Calculated properties

compound  space group  functional  volume of the conventional unit cell (16 atoms) [Å³]
ordered KBr0.5Cl2.5  P2_1/m, #11  r2SCAN+rVV10  433.0